PBEsol predicts that NbPdPt (I4mm) has a cell volume V (Z = 2) of 94.56 Å³.
r2SCAN gives AuRh7 (Fm-3m) a cell volume V (32 atoms) of 453.4 Å³.
rVV10 predicts that TaV5Rh2 (P-4m2) has a cell volume V of 116.3 Å³ and a number of formula units Z of 1.
r²SCAN+U gives triclinic Ba₂MgFe₂B₂P₄O₁₈ (No. 1) a cell volume V of 387.7 Å³ and a number of atoms in the cell of 29.
r2SCAN gives UNi4Al (F-43m) a cell volume V (Z = 4) of 316.3 Å³.
HSE06+D3(BJ) predicts that trigonal V₃O₄Se₂ (No. 156) (remark: doubtful) has a cell volume V (9 atoms) of 111.2 Å³.
r²SCAN+rVV10 gives Cd2Zn2Te3Se (C2) a cell volume V of 473.3 Å³ and a number of formula units Z of 2.
r2SCAN gives hexagonal La₂In (No. 187) a cell volume V (Z = 2) of 199.6 Å³ and a volume per atom of 33.26 Å³.
r2SCAN gives triclinic barium tetraphosphate (Ba₃P₄O₁₃) (No. 2) a cell volume V of 608.0 Å³ and a number of atoms in the cell of 40.
optB88-vdW gives monoclinic NiPtGeSi (No. 6) a cell volume V of 120.2 Å³ and a number of atoms in the cell of 8.
r2SCAN predicts that orthorhombic BaZnGa (No. 64) has a cell volume V of 688.1 Å³ and a number of formula units Z of 8.
r2SCAN gives ZrSi2O6 (P-31m) a cell volume V of 84.87 Å³ and a number of atoms in the cell of 9.
PBEsol gives Cs3Rb5Te4 (Pm) a cell volume V of 566.3 Å³ and a number of atoms in the cell of 12.
PBEsol gives monoclinic MgCdZn₂S₄ (No. 8) a cell volume V of 341.2 Å³ and a number of formula units Z of 2.
r²SCAN0 gives half-Heusler TiNiPb (F-43m) a cell volume V (12 atoms) of 209.8 Å³.
PBEsol gives Ba2CuO2F2 (I4/mmm) a cell volume V (Z = 2) of 218.4 Å³ and a volume per atom of 15.60 Å³.
SevenNet-0 (machine-learned potential) predicts that tetragonal Cd₆InSb (No. 139) has a cell volume V of 399.3 Å³, a number of formula units Z of 2 and a volume per atom of 24.96 Å³.
LDA predicts that trigonal Mg₃Cd₃S₄Te₂ (No. 156) has a cell volume V (12 atoms) of 318.7 Å³.
r2SCAN gives La3Cu3In (Cmcm) a cell volume V of 676.2 Å³, a number of atoms in the cell of 28 and a volume per atom of 24.15 Å³.
PBEsol predicts that monoclinic Sr₃WS₆ (No. 12) has a cell volume V (20 atoms) of 495.9 Å³.
PBEsol predicts that monoclinic KNa₂SbSe₃S (No. 8) has a cell volume V of 430.9 Å³ and a number of atoms in the cell of 16.
rMS-RPBEl predicts that tetragonal Sc₂FePd (No. 123) has a cell volume V (Z = 1) of 66.49 Å³.
LDA gives tetragonal Ti₃RuAl₂ (No. 123) a cell volume V (Z = 1) of 89.91 Å³ and a volume per atom of 14.99 Å³.
PET-OMat-S (machine-learned potential) gives tetragonal MgS₃ (No. 113) (remark: doubtful: it relaxed to a cell whose proportions differ from the given one's by over 8%) a cell volume V of 207.8 Å³ and a number of atoms in the cell of 8.
revTPSS gives L21 Mn₂TiAl a cell volume V of 205.3 Å³ and a number of formula units Z of 4.
PBE+D3(BJ) gives orthorhombic AuSe₂NbO₇ (No. 63) a cell volume V of 624.6 Å³ and a number of formula units Z of 4.
rev-vdW-DF2 predicts that rhombohedral LiBaSrPt₃ (No. 160) has a cell volume V (hexagonal axes, 18 atoms) of 369.0 Å³.
r²SCAN+D3(BJ) predicts that trigonal Nb₂W₂S₇Se (No. 156) has a cell volume V of 227.4 Å³, a number of formula units Z of 1 and a volume per atom of 18.95 Å³.
HSE06 predicts that orthorhombic titanium diselenide (TiSe₂) (No. 60) has a cell volume V of 262.2 Å³ and a number of formula units Z of 4.
r²SCAN+rVV10 predicts that hexagonal YBiCl₆ (No. 174) has a cell volume V of 193.9 Å³ and a number of atoms in the cell of 8.
HSE06 gives LaLuCo2Si2 (Imma) a cell volume V of 444.9 Å³ and a number of atoms in the cell of 24.
r²SCAN+rVV10 gives monoclinic K₆H₂Cl₃F (No. 12) a cell volume V (24 atoms) of 610.1 Å³.